DFT (r2SCAN) run on Ba4RhO6 (space group I4/mmm), La substituting for Ba (6-fold site), sublattice concentration 1/12 (remark: doubtful: the cell, or its vacuum, may be too small for this result) finished: mean distance from the doped site to its 6 nearest neighbours = 2.553 Å
DFT (PBEsol) run on Ge7S2SeTe4 (space group Cm), Bi substituting for Te (site 4 of 4), sublattice concentration 1/12 finished: mean distance from the doped site to its 6 nearest neighbours = 2.934 Å